First-principles data

Ga2GeSe6 [C2/c] by r2SCAN+rVV10 → electrons per atom (filled shells, Se 4p) 4.3, band centre from the valence band top (filled shells, Se 4p) -2.42 eV
monoclinic Co3(C4O4)2(OH)2 [No. 12] by DFT (r2SCAN) → electrons per atom (filled shells, O 2p) 4.8, band centre from the valence band top (filled shells, O 2p) -5.62 eV
tetragonal In8IrYb2 [No. 123] by DFT (r2SCAN) → electrons per atom (filled shells, In 5s) 1.0, band centre from the Fermi level (filled shells, In 5s) -5.64 eV, electrons per atom (filled shells, In 5p) 1.9, band centre from the Fermi level (filled shells, In 5p) -3.20 eV
cubic InAg2Gd [No. 225] by DFT (r2SCAN) → electrons per atom (filled shells, In 5s) 1.2, band centre from the Fermi level (filled shells, In 5s) -5.86 eV, electrons per atom (filled shells, In 5p) 2.6, band centre from the Fermi level (filled shells, In 5p) -2.33 eV
tetragonal InPt6Nb [No. 123] by DFT (r2SCAN) → electrons per atom (filled shells, Nb 4d) 4.0, band centre from the Fermi level (filled shells, Nb 4d) -4.23 eV, electrons per atom (filled shells, Pt 5d) 9.0, band centre from the Fermi level (filled shells, Pt 5d) -3.80 eV, electrons per atom (filled shells, In 5s) 1.2, band centre from the Fermi level (filled shells, In 5s) -6.77 eV
Ag3TaI2F6 [C2/m] by DFT (r2SCAN) → electrons per atom (filled shells, Ag 4d) 9.9, band centre from the valence band top (filled shells, Ag 4d) -2.37 eV, electrons per atom (filled shells, Ta 5d) 2.0, band centre from the valence band top (filled shells, Ta 5d) -6.28 eV, electrons per atom (filled shells, I 5p) 5.3, band centre from the valence band top (filled shells, I 5p) -2.14 eV
CoNi2 [I4/mmm] by DFT (r2SCAN) → electrons per atom (filled shells, Co 3d) 7.7, band centre from the Fermi level (filled shells, Co 3d) -2.99 eV, electrons per atom (filled shells, Ni 3d) 8.8, band centre from the Fermi level (filled shells, Ni 3d) -2.35 eV
orthorhombic CsPO3 [No. 62] by DFT (r2SCAN) → electrons per atom (filled shells, Cs 5p) 6.0, band centre from the valence band top (filled shells, Cs 5p) -5.79 eV, electrons per atom (filled shells, P 3p) 1.2, band centre from the valence band top (filled shells, P 3p) -5.33 eV, electrons per atom (filled shells, O 2p) 5.1, band centre from the valence band top (filled shells, O 2p) -2.58 eV